DFT results

1. Bi2Te [P-3m1]: optB86b-vdW net moment per formula unit 0.00 μB
2. La2TbAl6 [P6/mmm]: BEEF-vdW (remark: 4f moments left out) magnetic moment per formula unit 0.00 μB
3. Fe2SbSe3 [#6]: DFT (r2SCAN) magnetic moment 0.00 μB/formula unit
4. manganese sulfide [#225]: LDA (VWN) (remark: not the ground state) total magnetic moment per formula unit 3.99 μB
5. AlGaNi8 [#38]: DFT (r2SCAN) total spin moment 3.03 μB/formula unit
6. BaTiSi2O7 [P4bm]: DFT (r2SCAN) magnetic moment 0.00 μB per formula unit
7. GaCuGe2P4 [#82]: hybrid DFT (HSE06) total magnetic moment per formula unit 0.00 μB
8. La2GeS [#141]: DFT (r2SCAN) net moment per formula unit 0.00 μB
9. Zr4GaN3 [#194]: DFT (r2SCAN) magnetic moment 0.00 μB/formula unit
10. VTiNa4F10 [#12]: DFT (r2SCAN) (remark: another spin order may be lower) total magnetic moment 3.00 μB per formula unit
11. tricobalt boride [#164]: DFT-PBEsol (remark: another spin order may be lower) total magnetization 2.97 μB per formula unit
12. chromia [#167]: DFT-PBEsol M_tot per f.u. 0.00 μ_B
13. Ni3Ag2Cu [P3m1]: DFT-PBE (remark: another spin order may be lower) total magnetic moment per formula unit 1.59 μB
14. FeSi4O4 [#65]: v2-sregTM (remark: another spin order may be lower) magnetic moment per formula unit 2.38 μB
15. VNb2Se4 [#12]: DFT (r2SCAN) net moment per formula unit 0.00 μB
16. CrC4 [#128]: vdW-DF-cx (remark: another spin order may be lower) total magnetic moment per formula unit 2.37 μB
17. Pd4RuFe5 [#65]: DFT (r2SCAN) (remark: another spin order may be lower) total spin moment 17.23 μB/formula unit
18. W2LaBa2N6 [#139]: DFT (r2SCAN) total magnetization 0.00 μB per formula unit
19. Cr2Fe5Li5O12 [#5]: r2SCAN+U magnetic moment 0.00 μB/formula unit
20. Al3Ni2CoY3 [#189]: DFT (r2SCAN) total magnetization 0.00 μB per formula unit
21. Zn8Au2Co [#71]: DFT (r2SCAN) magnetic moment 0.00 μB/formula unit
22. InCrF6 [R-3]: r2SCAN+U (remark: the magnetic order is undecided) total spin moment 3.00 μB per formula unit
23. Ti3NbO8 [Cmmm]: DFT (LDA) (remark: another spin order may be lower) magnetic moment per formula unit 0.59 μB
24. VSc3N4 [#13]: hybrid DFT (HSE06) total magnetic moment 0.00 μB per formula unit